First-principles data

According to r²SCAN, orthorhombic KNaGeO₃ (space group Pna2₁) has a largest shear thickness coupling k2 of 13.0 %, a largest clamped film e31f of 0.74 C/m² and a largest harvesting figure of 5.6 GPa. According to r²SCAN, orthorhombic CaZn₂Si₂O₇·H₂O (space group Aea2) has a largest shear thickness coupling k2 of 7.0 %, a largest clamped film e31f of 0.63 C/m² and a largest harvesting figure of 5.8 GPa. According to r²SCAN, hexagonal La₃AuGeS₇ (space group P6₃) has a largest shear thickness coupling k2 of 3.2 %, a largest clamped film e31f of 0.61 C/m² and a largest harvesting figure of 2.5 GPa. At the r2SCAN+U and PBEsol+U level, La5Mo4O16 (space group P1) shows a largest shear thickness coupling k2 of 0.6 %, a largest clamped film e31f of 0.46 C/m² and a largest harvesting figure of 0.78 GPa. At the r2SCAN+rVV10 and r2SCAN level, orthorhombic Ba₅As₂O₂ (space group Ima2) shows a largest shear thickness coupling k2 of 7.3 %, a largest clamped film e31f of 0.87 C/m² and a largest harvesting figure of 4.0 GPa. According to r2SCAN+U and HSE06, orthorhombic Sr₂FeGaO₅ (space group Cmc2₁) has a largest shear thickness coupling k2 of 1.6 %, a largest clamped film e31f of 0.53 C/m² and a largest harvesting figure of 2.4 GPa.